Q: What does MACE-MPA-0 (machine-learned potential) give for barium lanthanum titanium oxide (BaLaTi2O6) in P4/mmm?
A: The K0 is 177 GPa.

Task: estimate the r2SCAN+U result for manganese tungsten oxide (Mn2WO5) in C2/c.
Answer: zz component of the Mn electric-field-gradient tensor in its principal axis system -2.78 ×10²¹ V/m², η of the EFG at Mn 0.52, modulus of the manganese nuclear quadrupole coupling e²Qq/h 22.2 MHz, highest-frequency Mn NQR line 6.35 MHz, zz component of the W electric-field-gradient tensor in its principal axis system 38.8 ×10²¹ V/m² and η of the EFG at W 0.07